DFT results

Q: What does optB88-vdW give for ordered Ta0.5Nb0.5B (space group P4/mmm)?
A: The cell volume per atom is 12 Å^3/atom.

Q: What does r2SCAN+rVV10 give for HgO (space group R-3c)?
A: The ρ is 9.77 g/cm³, the decomposition energy (negative if stable) is 207 meV per atom and the cohesion energy is 2.04 eV/atom.
When HgO (Pnma) is measured, the cohesive energy is 401.32 kJ/mol (298 K). When HgO (montroydite, Pnma) is measured, the density is 11.2 g/cm³ (synthetic).